Computed values

Task: estimate the DFT (PBEsol) result for Ca2La4Sn2AsN (I4/mmm).
Answer: unit cell volume (Z = 2) 577.7 Å³

Q: What does r2SCAN meta-GGA give for NaLiZnS2 (sodium lithium zinc sulfide) (P3m1)?
A: The unit cell volume (Z = 1) is 90.75 Å³.

Task: estimate the DFT (PBEsol) result for TaNbW2S8 (tantalum niobium tungsten sulfide) (Pm).
Answer: unit cell volume 212.0 Å³ and number of atoms in the cell 12

Q: What does HSE06 hybrid DFT give for H-LaBO3 (P21/m)?
A: The conventional cell volume is 128.6 Å³, the number of formula units Z is 2 and the volume per atom is 12.86 Å³.

Task: estimate the r2SCAN meta-GGA result for Y2MnNpO8 (yttrium manganese neptunium oxide) (C2/m).
Answer: unit-cell volume 332.6 Å³ and number of atoms in the cell 24

Task: estimate the r2SCAN meta-GGA result for the Al-Zr compound AlZr (P-6m2).
Answer: volume of the conventional unit cell (Z = 1) 39.90 Å³ and volume per atom 19.95 Å³

Task: estimate the DFT-LDA result for In3AlP4 (P3m1).
Answer: cell volume V 188.6 Å³ and number of formula units Z 1

Task: estimate the r²SCAN+U result for MnTa2O6 (P42/mnm).
Answer: unit cell volume 212.9 Å³ and number of atoms in the cell 18

Q: What does HSE06 hybrid DFT give for Ba4SeTe3 (Pmmm)?
A: The volume of the conventional unit cell is 335.4 Å³, the number of formula units Z is 1 and the volume per atom is 41.92 Å³.

Q: What does SevenNet-0 (machine-learned potential) give for Ba2TiZrO6 (barium titanium zirconium oxide) (P4/mmm)?
A: The unit cell volume is 143.3 Å³ and the number of atoms in the cell is 10.

Q: What does DFT (PBEsol) give for Zr6Ni2ON (C2/m)?
A: The unit cell volume is 313.2 Å³ and the number of formula units Z is 2.

Q: What does PBE+D3(BJ) give for Ta2Mo2S5Se3 (Pm)?
A: The cell volume V (12 atoms) is 228.3 Å³.

Task: estimate the r2SCAN meta-GGA result for the Pd-Au compound PdAu (P-6m2).
Answer: volume of the unit cell (2 atoms) 32.48 Å³

Q: What does DFT (PBEsol) give for LaScCu2O2Te2 (P4mm)?
A: The unit cell volume is 144.5 Å³ and the number of formula units Z is 1.

Q: What does PET-OMAD-S (machine-learned potential) give for MgGeTe3 (Pm)?
A: The unit cell volume (Z = 4) is 577.2 Å³.

Q: What does CHGNet 0.3.0 (machine-learned potential) give for Ga2Al2Sb3As (R3m)?
A: The cell volume V (hexagonal axes) is 669.7 Å³ and the number of atoms in the cell is 24.